Calculated properties

formula & space group & method & result \\
\hline
BaAg2SiSe4 & I-42m & r2SCAN+rVV10 & band centre from the valence band top (filled shells, Se 4p) -3.49 eV \\
sodium bismuth mercury chloride (NaBiHgCl6) & P-31c & r2SCAN+rVV10 & band centre from the valence band top (filled shells, Cl 3p) -1.57 eV \\
LaZnInSe3 & Pnma & r2SCAN+rVV10 & band centre from the valence band top (filled shells, In 5s) -2.98 eV; electrons per atom (filled shells, In 5p) 1.0; electrons per atom (filled shells, Se 4p) 4.7; band centre from the valence band top (filled shells, Se 4p) -2.64 eV \\
Ag2TeI8 & C2/m & r2SCAN+rVV10 & band centre from the valence band top (filled shells, I 5p) -1.84 eV \\
Rb3Ti3P7S25 & P6_3 & r2SCAN+rVV10 & band centre from the valence band top (filled shells, S 3p) -2.33 eV \\
Ga2Br2Cl & P-1 & r2SCAN+rVV10 & band centre from the valence band top (filled shells, Cl 3p) -3.91 eV \\
Rb5GaI6 & C2/m & r2SCAN+rVV10 & band centre from the valence band top (filled shells, I 5p) -1.12 eV \\
thallium terbium erbium selenide (Tl3Tb2ErSe6) & C2/m & r2SCAN+rVV10 & band centre from the valence band top (filled shells, Se 4p) -2.73 eV \\
cesium bismuth cadmium bromide (CsBiCd2Br8) & C2/m & r2SCAN+rVV10 & band centre from the valence band top (filled shells, Cd 4d) -7.42 eV; electrons per atom (filled shells, Br 4p) 5.5; band centre from the valence band top (filled shells, Br 4p) -1.56 eV \\
copper indium sulfide (CuInS2) & R3m & r²SCAN & band centre from the valence band top (filled shells, S 3p) -3.73 eV \\
Ba3GeSe4 & Pmn2_1 & r2SCAN+rVV10 & band centre from the valence band top (filled shells, Se 4p) -1.34 eV \\
InIrSe3 & P3 & r²SCAN & band centre from the valence band top (filled shells, Se 4p) -3.07 eV \\
potassium silver niobium sulfide (K2AgNbS4) & Fddd & r2SCAN+rVV10 & band centre from the valence band top (filled shells, S 3p) -2.00 eV \\
TlCrGe2Cl8 & P-3 & r2SCAN+U+rVV10 & band centre from the valence band top (filled shells, Ge 4s) -5.54 eV; electrons per atom (filled shells, Ge 4p) 1.5; electrons per atom (filled shells, Cl 3p) 5.4; band centre from the valence band top (filled shells, Cl 3p) -2.48 eV \\
rubidium thallium barium bromide (Rb2TlBaBr5) & Cmc2_1 & r2SCAN+rVV10 & band centre from the valence band top (filled shells, Ba 5p) -12.26 eV; electrons per atom (filled shells, Br 4p) 5.7; band centre from the valence band top (filled shells, Br 4p) -2.01 eV \\
barium manganese hafnium selenide (Ba2MnHfSe5) & Cmc2_1 & r2SCAN+rVV10 & band centre from the valence band top (filled shells, Se 4p) -2.11 eV \\
InTa4Te6Se2 & Imm2 & r2SCAN+rVV10 & band centre from the valence band top (filled shells, Te 5s) -11.52 eV; electrons per atom (filled shells, Te 5p) 4.3; band centre from the valence band top (filled shells, Te 5p) -3.11 eV; electrons per atom (filled shells, Se 4p) 4.3; band centre from the valence band top (filled shells, Se 4p) -3.67 eV \\
silver zinc aluminum sulfide (AgZn2AlS4) & I-42m & r²SCAN & band centre from the valence band top (filled shells, S 3p) -2.85 eV \\
Ca2YAgTe4 & P2/m & r2SCAN+rVV10 & band centre from the valence band top (filled shells, Te 5p) -2.34 eV \\
cesium indium tin bromide (CsInSnBr4) & I4mm & r2SCAN+rVV10 & band centre from the valence band top (filled shells, Sn 5s) -5.95 eV; electrons per atom (filled shells, Sn 5p) 1.6; electrons per atom (filled shells, Br 4p) 5.5; band centre from the valence band top (filled shells, Br 4p) -3.27 eV \\
AgInSeS & I2_12_12_1 & r2SCAN+rVV10 & band centre from the valence band top (filled shells, Se 4p) -2.72 eV; electrons per atom (filled shells, S 3p) 4.8; band centre from the valence band top (filled shells, S 3p) -3.14 eV \\
copper indium titanium sulfide (Cu3InTiS4) & P2_1/m & r²SCAN & band centre from the valence band top (filled shells, Ti 3d) -2.81 eV; electrons per atom (filled shells, S 3p) 4.8; band centre from the valence band top (filled shells, S 3p) -3.65 eV \\
Rb-Li-Ga-Bi compound Rb2LiGaBi2 & Ibam & r2SCAN+rVV10 & band centre from the valence band top (filled shells, Bi 6s) -10.37 eV; electrons per atom (filled shells, Bi 6p) 4.1; band centre from the valence band top (filled shells, Bi 6p) -1.60 eV \\
thallium chromium iodide (TlCrI4) & C2/c & r2SCAN+U+rVV10 & band centre from the valence band top (filled shells, I 5p) -1.96 eV \\
CsPaH2Br8 & P-1 & r2SCAN+rVV10 & band centre from the valence band top (filled shells, H 1s) -4.65 eV; electrons per atom (filled shells, Br 4p) 5.2; band centre from the valence band top (filled shells, Br 4p) -1.27 eV \\
rubidium thallium strontium iodide (RbTlSr2I6) & R3 & r2SCAN+rVV10 & band centre from the valence band top (filled shells, I 5p) -1.10 eV \\
strontium mercury gallium chloride (SrHgGa2Cl8) & R-3 & r2SCAN+rVV10 & band centre from the valence band top (filled shells, Cl 3p) -3.54 eV \\
barium actinium beryllium sulfide (BaAc2BeS5) & I4/mcm & r²SCAN & band centre from the valence band top (filled shells, S 3p) -1.73 eV \\
thallium samarium dysprosium sulfide (Tl2SmDyS4) & P2/m & r2SCAN+rVV10 & band centre from the valence band top (filled shells, S 3p) -2.56 eV \\
indium chromium sulfide (InCr3S5) & C2/m & r²SCAN & band centre from the valence band top (filled shells, S 3p) -3.22 eV \\
cesium silver neptunium bromide (Cs3Ag2NpBr9) & P-3m1 & r2SCAN+U & band centre from the valence band top (filled shells, Np 5f) -2.30 eV; electrons per atom (filled shells, Br 4p) 5.5; band centre from the valence band top (filled shells, Br 4p) -2.56 eV \\
potassium indium vanadium iodide (K2InVI6) & R3 & r2SCAN+U+rVV10 & band centre from the valence band top (filled shells, V 3d) -1.37 eV; electrons per atom (filled shells, I 5p) 5.5; band centre from the valence band top (filled shells, I 5p) -2.48 eV \\